Calculated properties

With r2SCAN+rVV10, we obtain for La-Ta-Al-O glass (cation ratio La:Ta:Al = 40:35:25) (remark: a learned potential made the glass) a lattice vibrational entropy at 300 K of 2.49 k_B per atom and a ZPE of 68.6 meV atom⁻¹. Calculations on amorphous Ta33Nb30Ti25Ga12 oxide with r2SCAN+rVV10 (remark: a learned potential made the glass) yield a lattice vibrational entropy at 300 K of 2.32 k_B per atom and a ZPE of 72.7 meV atom⁻¹. With r2SCAN+rVV10, we obtain for indium-germanium-tellurium-selenium glass (11 at.% In, 44 at.% Ge, 18 at.% Te and 27 at.% Se) (remark: a learned potential made the glass) a lattice vibrational entropy at 300 K of 5.09 k_B per atom and a ZPE of 24.1 meV atom⁻¹. With r2SCAN+rVV10, we obtain for amorphous C95B5 at 3.021 g/cm³ (remark: a learned potential made the glass) a lattice vibrational entropy at 300 K of 0.473 k_B per atom and a ZPE of 165 meV atom⁻¹. Calculations on Hf-Al-La-O glass (cation ratio Hf:Al:La = 74:18:8) with r2SCAN+rVV10 (remark: a learned potential made the glass) yield a lattice vibrational entropy at 300 K of 2.38 k_B per atom and a ZPE of 69.8 meV atom⁻¹. With r2SCAN+rVV10, we obtain for Zn-In-Al-O glass (cation ratio Zn:In:Al = 53:34:13) (remark: a learned potential made the glass) a lattice vibrational entropy at 300 K of 2.63 k_B per atom and a ZPE of 63.0 meV atom⁻¹. With r²SCAN, we obtain for glassy zirconium-phosphorus (77 at.% Zr and 23 at.% P) (remark: a learned potential made the glass) a lattice vibrational entropy at 300 K of 4.05 k_B per atom and a ZPE of 32.3 meV atom⁻¹. Calculations on Hf-Al-La-Ti-O glass (cation ratio Hf:Al:La:Ti = 33:25:23:19) with r2SCAN+rVV10 (remark: a learned potential made the glass) yield a lattice vibrational entropy at 300 K of 2.35 k_B per atom and a ZPE of 70.7 meV atom⁻¹. Calculations on Si:H glass (42 at.% H, mass density 2.048 g cm⁻³) with r2SCAN+rVV10 (remark: a learned potential made the glass) yield a lattice vibrational entropy at 300 K of 1.74 k_B per atom and a ZPE of 124 meV atom⁻¹. With r2SCAN+rVV10, we obtain for Al₃₉.₁Si₅.₃O₂₇.₈N₂₇.₈ glass (remark: a learned potential made the glass) a lattice vibrational entropy at 300 K of 1.44 k_B per atom and a ZPE of 95.4 meV atom⁻¹. With r2SCAN+rVV10, we obtain for antimony-tellurium glass (32 at.% Sb and 68 at.% Te) (remark: a learned potential made the glass) a lattice vibrational entropy at 300 K of 6.13 k_B per atom and a ZPE of 16.3 meV atom⁻¹. With r2SCAN+rVV10, we obtain for Zr₂₁Hf₁₃.₈La₂.₆O₄₀.₇N₂₁.₉ glass (remark: a learned potential made the glass) a lattice vibrational entropy at 300 K of 2.43 k_B per atom and a ZPE of 66.8 meV atom⁻¹. Calculations on amorphous In70Sn18W12 oxide with r2SCAN+rVV10 (remark: a learned potential made the glass) yield a lattice vibrational entropy at 300 K of 2.61 k_B per atom and a ZPE of 64.1 meV atom⁻¹. Calculations on amorphous Fe73B22C5 with r²SCAN (remark: a learned potential made the glass) yield a lattice vibrational entropy at 300 K of 2.81 k_B per atom and a ZPE of 52.8 meV atom⁻¹. Calculations on La₁₉.₆Zr₁₉.₆O₄₅.₇N₁₅.₂ glass with r2SCAN+rVV10 (remark: a learned potential made the glass) yield a lattice vibrational entropy at 300 K of 2.77 k_B per atom and a ZPE of 58.1 meV atom⁻¹. Calculations on glassy iron-silicon-boron-phosphorus (63 at.% Fe, 14 at.% Si, 5 at.% B and 18 at.% P) with r²SCAN (remark: a learned potential made the glass) yield a lattice vibrational entropy at 300 K of 3.08 k_B per atom and a ZPE of 46.1 meV atom⁻¹. With r2SCAN+rVV10, we obtain for Hf-Al-Mg-O glass (cation ratio Hf:Al:Mg = 66:23:11) (remark: a learned potential made the glass) a lattice vibrational entropy at 300 K of 2.23 k_B per atom and a ZPE of 72.7 meV atom⁻¹. With r2SCAN+rVV10, we obtain for amorphous Ta46Ti31Pb23 oxide (remark: a learned potential made the glass) a lattice vibrational entropy at 300 K of 2.67 k_B per atom and a ZPE of 67.2 meV atom⁻¹. Calculations on IWO glass (In:W = 80:20) with r2SCAN+rVV10 (remark: a learned potential made the glass) yield a lattice vibrational entropy at 300 K of 2.71 k_B per atom and a ZPE of 64.2 meV atom⁻¹. Calculations on germanium-tellurium-selenium glass (5 at.% Ge, 32 at.% Te and 63 at.% Se) with r2SCAN+rVV10 (remark: a learned potential made the glass) yield a lattice vibrational entropy at 300 K of 5.58 k_B per atom and a ZPE of 21.8 meV atom⁻¹. Calculations on glassy iron-tantalum-boron (72 at.% Fe, 8 at.% Ta and 20 at.% B) with r²SCAN (remark: a learned potential made the glass) yield a lattice vibrational entropy at 300 K of 3.09 k_B per atom and a ZPE of 47.9 meV atom⁻¹. With r2SCAN+rVV10, we obtain for amorphous Y39Si33Al28 oxide (remark: a learned potential made the glass) a lattice vibrational entropy at 300 K of 2.00 k_B per atom and a ZPE of 84.5 meV atom⁻¹. Calculations on La₁₈.₂Al₉.₃Hf₇.₆Zr₇.₂O₃₁.₁N₂₆.₅ glass with r2SCAN+rVV10 (remark: a learned potential made the glass) yield a lattice vibrational entropy at 300 K of 2.62 k_B per atom and a ZPE of 64.3 meV atom⁻¹. With r²SCAN, we obtain for glassy iron-cobalt-phosphorus (48 at.% Fe, 40 at.% Co and 12 at.% P) (remark: a learned potential made the glass) a lattice vibrational entropy at 300 K of 3.48 k_B per atom and a ZPE of 38.5 meV atom⁻¹. Calculations on germanium-antimony-selenium-sulfur glass (7 at.% Ge, 33 at.% Sb, 10 at.% Se and 50 at.% S) with r2SCAN+rVV10 (remark: a learned potential made the glass) yield a lattice vibrational entropy at 300 K of 4.51 k_B per atom and a ZPE of 32.0 meV atom⁻¹. With r2SCAN+rVV10, we obtain for amorphous Hf60Ta29Al11 oxide (remark: a learned potential made the glass) a lattice vibrational entropy at 300 K of 2.36 k_B per atom and a ZPE of 71.3 meV atom⁻¹. With r²SCAN, we obtain for glassy nickel-iron-tantalum-phosphorus (32 at.% Ni, 30 at.% Fe, 20 at.% Ta and 18 at.% P) (remark: a learned potential made the glass) a lattice vibrational entropy at 300 K of 3.67 k_B per atom and a ZPE of 37.2 meV atom⁻¹. With r2SCAN+rVV10, we obtain for phosphorus-tellurium-selenium glass (5 at.% P, 25 at.% Te and 70 at.% Se) (remark: a learned potential made the glass) a lattice vibrational entropy at 300 K of 5.46 k_B per atom and a ZPE of 23.6 meV atom⁻¹. With r2SCAN+rVV10, we obtain for Si-Y-B-O glass (cation ratio Si:Y:B = 49:30:21) (remark: a learned potential made the glass) a lattice vibrational entropy at 300 K of 1.90 k_B per atom and a ZPE of 97.0 meV atom⁻¹. With r2SCAN+rVV10, we obtain for Hf-Si-Al-Y-O glass (cation ratio Hf:Si:Al:Y = 45:34:11:10) (remark: a learned potential made the glass) a lattice vibrational entropy at 300 K of 2.12 k_B per atom and a ZPE of 81.9 meV atom⁻¹. With r2SCAN+rVV10, we obtain for an amorphous solid of 81.5% SiO2, 18.5% Na2O by moles (remark: a learned potential made the glass) a lattice vibrational entropy at 300 K of 2.02 k_B per atom and a ZPE of 93.5 meV atom⁻¹. With r2SCAN+rVV10, we obtain for Si₂₈.₄Zr₈O₄₅.₂N₁₈.₄ glass (remark: a learned potential made the glass) a lattice vibrational entropy at 300 K of 1.66 k_B per atom and a ZPE of 98.5 meV atom⁻¹.